First-principles data

* SrTiTeO6 (space group P-31c): r2SCAN meta-GGA specific heat c_v at 298 K 0.462 J/g·K
* ZnGeAsP (space group I212121): r2SCAN meta-GGA specific heat c_v at 298 K 0.370 J/g·K
* GeO₄V (space group I-4): r²SCAN+U specific heat c_v at 298 K 0.569 J/g·K
* YPaS4 (space group C2/m): r²SCAN+rVV10 specific heat c_v at 298 K 0.306 J/g·K
* AlHO₄Sr₃ (space group I4/mcm): r2SCAN meta-GGA specific heat c_v at 298 K 0.477 J/g·K
* half-Heusler AsIrTi: r2SCAN meta-GGA specific heat c_v at 298 K 0.218 J/g·K
* monoclinic fergusonite-type HoNbO₄: r2SCAN meta-GGA specific heat c_v at 298 K 0.352 J/g·K
* ordered MgSnAs₁.₅P₀.₅ (space group C2): r²SCAN+rVV10 specific heat c_v at 298 K 0.339 J/g·K
* GePO3F (space group P21/c): r²SCAN+rVV10 specific heat c_v at 298 K 0.600 J/g·K
* BaAlGeH (space group P3m1): r2SCAN meta-GGA specific heat c_v at 298 K 0.315 J/g·K
* NiPdO3 (space group R-3): r²SCAN+U specific heat c_v at 298 K 0.432 J/g·K
* InPS₃Se (space group P1): r²SCAN+rVV10 specific heat c_v at 298 K 0.407 J/g·K
* monoclinic Li₂O₄S: r2SCAN meta-GGA specific heat c_v at 298 K 1.01 J/g·K
* MgSb2F12 (space group C2): r²SCAN+rVV10 specific heat c_v at 298 K 0.601 J/g·K
* CrMnO₈Sb₂ (space group Cmmm): r²SCAN+U specific heat c_v at 298 K 0.449 J/g·K
* BCdLiO₃ (space group P-1): r2SCAN meta-GGA specific heat c_v at 298 K 0.557 J/g·K
* FLaS (space group P6₃/mmc): r2SCAN meta-GGA specific heat c_v at 298 K 0.360 J/g·K
* AsBiO₅Sr (space group P-1): r2SCAN meta-GGA specific heat c_v at 298 K 0.345 J/g·K
* Li₈O₆Pb (space group R-3): r2SCAN meta-GGA specific heat c_v at 298 K 0.771 J/g·K
* Cu₂MgSe₄Si (space group I-42m): r2SCAN meta-GGA specific heat c_v at 298 K 0.372 J/g·K
* Ba₂N₅NbW (space group Cmc2₁): r2SCAN meta-GGA specific heat c_v at 298 K 0.280 J/g·K
* CsCa(NO2)3 (space group R3): r2SCAN meta-GGA specific heat c_v at 298 K 0.635 J/g·K
* PtSnSe4 (space group C2/m): r²SCAN+rVV10 specific heat c_v at 298 K 0.226 J/g·K
* antiperovskite NSbSr₃ (space group Pm-3m): r²SCAN+rVV10 specific heat c_v at 298 K 0.294 J/g·K